| Crystal | Symmetry | Theory | Remark | Result |
|---|---|---|---|---|
| CaZrP2O8 | P-3m1 | HSE06 | - | unit cell volume (Z = 1) 159.6 Å³; volume per atom 13.30 Å³ |
| C20H14F2O3 | P-1 | r2SCAN+rVV10 | - | unit cell volume (Z = 2) 749.6 Å³ |
| potassium hydride | P63/mmc | r2SCAN | - | unit cell volume 89.59 Å³; number of formula units Z 2 |
| Ba4O10Si3 | I4/mmm | SOGGA | - | unit cell volume 403.3 Å³; number of atoms in the cell 34 |
| Al2BaCa2Cu2 | R-3m | PBEsol | - | unit cell volume (hexagonal axes, Z = 3) 559.2 Å³ |
| rubidium copper trichloride | I4/mcm | PBEsol | - | unit cell volume 464.3 Å³; number of atoms in the cell 20; volume per atom 23.22 Å³ |
| P2Ru2Sc | I4/mmm | LDA | - | unit cell volume 142.0 Å³; number of atoms in the cell 10; volume per atom 14.20 Å³ |
| InAgP2O6 | C2 | PBE+D3(BJ) | - | unit cell volume 262.3 Å³; number of atoms in the cell 20 |
| IrPd3Si4 | Pm | LDA | - | unit cell volume (Z = 1) 113.0 Å³ |
| BaPtZn3 | Cmc21 | r2SCAN+D3(BJ)-ATM | - | unit cell volume (20 atoms) 429.4 Å³; volume per atom 21.47 Å³ |
| AsC2CdHf4 | P-6m2 | r2SCAN | - | unit cell volume (8 atoms) 133.3 Å³ |
| CoTa5 | P2/m | EAM (force field) | - | unit cell volume 101.4 Å³; number of formula units Z 1 |
| CaF6Mn | R-3 | r2SCAN+U | - | unit cell volume (hexagonal axes, Z = 3) 332.6 Å³; volume per atom 13.86 Å³ |
| CdMnTe2 | P4/mmm | PET-OMat-S (machine-learned potential) | not the ground state | unit cell volume (Z = 1) 107.5 Å³ |
| Er2MgSe4 | Pnma | r2SCAN+rVV10 | - | unit cell volume (28 atoms) 755.7 Å³ |
| AgHfPdSi2 | I-4m2 | PET-OMat-S (machine-learned potential) | - | unit cell volume (Z = 2) 163.4 Å³; volume per atom 16.34 Å³ |
| Br7I3Li2O8W4 | P-1 | r2SCAN+rVV10 | - | unit cell volume (48 atoms) 1107 Å³ |
| Cd2N3Ti4 | P-6m2 | r2SCAN | - | unit cell volume 229.1 Å³; number of atoms in the cell 18 |
| hexagonal vanadium diboride | - | PBEsol | - | unit cell volume (Z = 1) 23.15 Å³; volume per atom 7.718 Å³ |
| AlB2-type scandium diboride | P6/mmm | rev-vdW-DF2 | - | unit cell volume 29.81 Å³; number of formula units Z 1 |
| C30H20OS | P-1 | rVV10 | - | unit cell volume (Z = 2) 1044 Å³ |
| CuF8Li6 | I4/mmm | r2SCAN | - | unit cell volume (30 atoms) 270.6 Å³ |
| InGa3P2Sb2 | R3m | PET-MAD-S 1.6 (machine-learned potential) | - | unit cell volume (hexagonal axes) 621.2 Å³; number of formula units Z 3 |
| Au3Os5Ta12W12 | Im-3 | r2SCAN | - | unit cell volume 1054 Å³; number of atoms in the cell 64 |